{"compound": "Zr3AlN(010)/Nb2B3(010)", "method": "r²SCAN+rVV10", "work of separation [J/m²]": 4.50, "shortest distance across [Å]": 2.75, "contact potential [eV]": -0.274}
{"compound": "Fm-3m Pb(110) on Fm-3m CoO(100)", "method": "r²SCAN+rVV10", "remark": "this method failed a lab check: work of separation", "work of separation [J/m²]": 0.684}
{"compound": "SnSe(100) [Pnma]/ThSe2(101)", "method": "r²SCAN+rVV10", "work of separation [J/m²]": 0.35, "shortest distance across [Å]": 2.73, "interface dipole [eV]": -1.06}
{"compound": "I4/mmm Na2HgO2(110) on Pnma Rb2ZnCl4(001)", "method": "r²SCAN+rVV10", "work of separation [J/m²]": 0.316, "shortest distance across [Å]": 2.77, "interface dipole [eV]": 0.0398}
{"compound": "SnSe2(0001)/LaNbO4(22-1)", "method": "r²SCAN+rVV10", "work of separation [J/m²]": 0.456, "shortest distance across [Å]": 2.62, "interface dipole [eV]": 0.0647}
{"compound": "LuRh2(100)/LiPb(11-20)", "method": "r²SCAN+rVV10", "work of separation [J/m²]": 2.25, "shortest distance across [Å]": 2.58, "contact potential [eV]": 0.592}
{"compound": "ZrSiO4(100)/trigonal La2O3(0001)", "method": "r²SCAN+rVV10", "work of separation [J/m²]": 1.85, "shortest distance across [Å]": 2.01, "interface dipole [eV]": 1.62}
{"compound": "CoSi(110)/Nb5Se4(100)", "method": "r²SCAN+rVV10", "work of separation [J/m²]": 0.868, "shortest distance across [Å]": 2.27, "contact potential [eV]": 0.958}
{"compound": "Zr(0001)/Y5Si3(0001)", "method": "r²SCAN+rVV10", "work of separation [J/m²]": 2.91, "shortest distance across [Å]": 2.83, "contact potential [eV]": 0.713}
{"compound": "cubic CdS(110)/Bi2Sn2O7(110)", "method": "r²SCAN+rVV10", "work of separation [J/m²]": 0.605, "shortest distance across [Å]": 2.27, "interface dipole [eV]": 0.416}
{"compound": "SrNb4O6(001)/SiSe2(010)", "method": "r²SCAN+rVV10", "remark": "this method failed a lab check: work of separation", "work of separation [J/m²]": 0.602}
{"compound": "Pt(111)/Ni3C(01-12)", "method": "r²SCAN+rVV10", "work of separation [J/m²]": 4.28, "shortest distance across [Å]": 2.42, "contact potential [eV]": 1.22}
{"compound": "Nd2S3(101)/Bi2O2Se(103)", "method": "r²SCAN+rVV10", "work of separation [J/m²]": 0.742, "shortest distance across [Å]": 2.28, "interface dipole [eV]": 0.204}
{"compound": "W(110)/BeO(11−20)", "method": "r²SCAN+rVV10", "remark": "this method failed a lab check: a work of adhesion's change between two substrates", "work of separation [J/m²]": 1.23, "work of adhesion (at most twice the metal's surface energy) [J/m²]": 1.23, "contact angle [degrees]": 133}
{"compound": "BaO(100)/KMnF3(100)", "method": "r²SCAN+rVV10", "work of separation [J/m²]": 0.822, "shortest distance across [Å]": 2.03, "interface dipole [eV]": -1.51}
{"compound": "HfSe3(001)/tetragonal PbTiO3(100)", "method": "r²SCAN+rVV10", "work of separation [J/m²]": 0.42, "shortest distance across [Å]": 3.01, "interface dipole [eV]": -0.55}
{"compound": "ZrGeO4(001)/Ge2As2Te5(0001)", "method": "r²SCAN+rVV10", "work of separation [J/m²]": 0.332, "shortest distance across [Å]": 3.20, "interface dipole [eV]": 0.167}
{"compound": "Tl(0001) on TaN-ended Ta2N(11−21) (ε-Fe2N structure)", "method": "r²SCAN+rVV10", "work of separation [J/m²]": 1.71, "work of adhesion (at most twice the metal's surface energy) [J/m²]": 0.938, "contact angle [degrees]": 0, "spacing [Å]": 2.48}